Simulation summary

When BaAg$_{5}$(0001) [P6/mmm]/BAs(111)B [F$\bar{4}$3m] is calculated with r2SCAN+rVV10 with HSE06 band edges (remark: this method failed a lab check: a barrier's change between two metals on one substrate), the Schottky barrier height for electrons is 0.88 eV and the Schottky barrier height for holes is 0.88 eV.
We ran r2SCAN with HSE06 band edges on a C$_{49}$-TiSi$_{2}$ contact to ZnTe(110) (remark: this method failed a lab check: a barrier's change between two contacts on one III–V crystal; this method failed a lab check: a barrier's change between two nitrides or other such compounds on Si or Ge) and found that its Schottky barrier height for electrons is 1.17 eV and its Schottky barrier height for holes is 0.79 eV.
We ran r2SCAN+rVV10 with HSE06 band edges on Pm-3m FeCo(110) on Pnma LaLuO3(100) (remark: this method failed a lab check: a barrier's change between two metals on one substrate) and found that its Schottky barrier height for electrons is 3.28 eV and its Schottky barrier height for holes is 3.28 eV.
When ScAl$_{3}$(100) [Pm$\bar{3}$m]/Ba$_{2}$ZnN$_{2}$(001) [I4/mmm] is calculated with r2SCAN+rVV10 with HSE06 band edges (remark: this method failed a lab check: a barrier's change between two metals on one substrate), the Schottky barrier height for electrons is 0.12 eV and the Schottky barrier height for holes is 1.07 eV.
We ran r2SCAN+rVV10 with HSE06 band edges on Ga(010) on top of Si-terminated La$_{2}$SiO$_{5}$(010) and found that its Schottky barrier height for electrons is 2.14 eV.
We ran r2SCAN with HSE06 band edges on a Bi contact to GaP(001) (remark: this method failed a lab check: a barrier's change between two contacts on one III–V crystal; this method failed a lab check: a barrier's change between two nitrides or other such compounds on Si or Ge) and found that its Schottky barrier height for electrons is 1.15 eV and its Schottky barrier height for holes is 1.08 eV.
We ran r2SCAN+rVV10 with HSE06 band edges on Cd(0001) on top of CaO(001) and found that its Schottky barrier height for electrons is 2.85 eV.
When P63/mcm Hf5Si3(0001) on I4/mcm TlInSe2(100) is calculated with r2SCAN+rVV10 with HSE06 band edges (remark: this method failed a lab check: a barrier's change between two metals on one substrate), the Schottky barrier height for electrons is 0.161 eV and the Schottky barrier height for holes is 0.788 eV.
When Pm-3n Nb3Te(111) on P21/m V2O5(001) is calculated with r2SCAN+rVV10 with HSE06 band edges (remark: this method failed a lab check: a barrier's change between two metals on one substrate), the Schottky barrier height for electrons is 0.263 eV and the Schottky barrier height for holes is 2.57 eV.
We ran r2SCAN+rVV10 with HSE06 band edges on Pd(111) on top of baddeleyite-type ZrO$_{2}$(001) and found that its Schottky barrier height for electrons is 1.78 eV.
We ran r2SCAN+rVV10 with HSE06 band edges on FePt(001) [P4/mmm]/As$_{2}$O$_{5}$(100) [P2$_{1}$2$_{1}$2$_{1}$] (remark: this method failed a lab check: a barrier's change between two metals on one substrate) and found that its Schottky barrier height for electrons is 0.52 eV and its Schottky barrier height for holes is 3.26 eV.
We ran r2SCAN+rVV10 with HSE06 band edges on NdTe(100) [Fm$\bar{3}$m]/LaBO$_{3}$(101) [Pnma] (remark: this method failed a lab check: a barrier's change between two metals on one substrate; 4f levels left out) and found that its Schottky barrier height for electrons is 1.45 eV and its Schottky barrier height for holes is 5.29 eV.